Calculated properties

Cs2LiCeF6 in No. 225 by r²SCAN+U -> bulk modulus K 37 GPa
lithium stannate (Li2SnO3) in No. 70 by DFT (r2SCAN) -> bulk modulus K 101 GPa
WRe2B in No. 63 by DFT (r2SCAN) -> bulk modulus K 378 GPa
HfFeB4 in Cmmm by DFT (r2SCAN) -> bulk modulus K 235 GPa
HfTi5N5 in No. 8 by DFT (r2SCAN) -> bulk modulus K 241 GPa
Fe6Ge2B in No. 189 by DFT (r2SCAN) -> bulk modulus K 181 GPa
La8AuAl2 in No. 12 by DFT (r2SCAN) -> bulk modulus K 38 GPa
Pd4Si in No. 65 by DFT (r2SCAN) -> bulk modulus K 176 GPa [observed: Pd4Si (amorphous): bulk modulus = 182 GPa (298 K, derived from measured elastic constants)]
hydrogen hexatitanate (Ti6O11(OH)2) in No. 12 by DFT (r2SCAN) -> bulk modulus K 94 GPa
Ta2MoB2 in No. 127 by DFT (r2SCAN) -> bulk modulus K 294 GPa
YAgO2 in R-3m by SevenNet-l3i5 (machine-learned potential) -> bulk modulus K 106 GPa
NaSi2N3 in No. 44 by r²SCAN+rVV10 -> bulk modulus K 189 GPa
Ag3NbS4 in No. 31 by DFT (r2SCAN) -> bulk modulus K 53 GPa
TlGaSe2 in I4/mcm by r²SCAN+rVV10 -> bulk modulus K 35 GPa
Cd2SeS in No. 122 by r²SCAN+rVV10 -> bulk modulus K 58 GPa
InScN2 in I-42d by DFT (PBEsol) -> bulk modulus K 142 GPa
Co3Al in No. 63 by DFT (r2SCAN) -> bulk modulus K 178 GPa
rock-salt scandium phosphide in No. 225 by DFT (r2SCAN) -> bulk modulus K 103 GPa
AuTi2As3 in No. 115 by hybrid DFT (HSE06) -> bulk modulus K 129 GPa
Co6RhPt in No. 187 by DFT (r2SCAN) -> bulk modulus K 229 GPa
Ca3Ga2O6 in No. 139 by DFT (r2SCAN) -> bulk modulus K 140 GPa
ZnTiF6 in Fm-3m by DFT (r2SCAN) -> bulk modulus K 96 GPa
K3Gd(C2O4)3·3H2O in No. 2 by r²SCAN+rVV10 -> bulk modulus K 32 GPa
NaYMgWO6 in No. 4 by DFT (r2SCAN) -> bulk modulus K 141 GPa
LaSbO4 in I41/a by MACE-MPA-0 (machine-learned potential) -> bulk modulus K 116 GPa
Ni7Fe10O24 in P-1 by DFT (r2SCAN) -> bulk modulus K 184 GPa
GdSc4 in No. 139 by DFT (PBEsol) (remark: not the ground state) -> bulk modulus K 50 GPa
TmZn5 in P63/mmc by DFT (r2SCAN) -> bulk modulus K 92 GPa
LiFe2CrV2O8 in No. 20 by r²SCAN+U -> bulk modulus K 180 GPa
Zr3Fe8Ga in No. 156 by DFT (r2SCAN) -> bulk modulus K 137 GPa
Pb2(CO3)Cl2 in P4/mbm by DFT (r2SCAN) -> bulk modulus K 46 GPa
Mg2(PO4)Cl in No. 33 by r²SCAN+rVV10 -> bulk modulus K 85 GPa